Simulation summary

CoSr₂Ge₂O₇ (P-42₁m) / r²SCAN+U / bulk modulus 85 GPa
Zn₃AgY₄ (R-3m) / DFT (r2SCAN) / bulk modulus 67 GPa
IrCrTe₄ (C2/m) / r²SCAN+rVV10 / bulk modulus 49 GPa
Zn8Se5Te3 (P3m1) / PET-OMAD-S (machine-learned potential) / bulk modulus 56 GPa
NbBS (R-3m) / r²SCAN+rVV10 / bulk modulus 83 GPa
La₃PN (P2₁/m) / r²SCAN+rVV10 / bulk modulus 40 GPa
hexagonal LiZnSb (P63mc) / DFT (r2SCAN) / bulk modulus 51 GPa
Ba₅B₄O₁₀F₂ (C2/c) / DFT (r2SCAN) / bulk modulus 69 GPa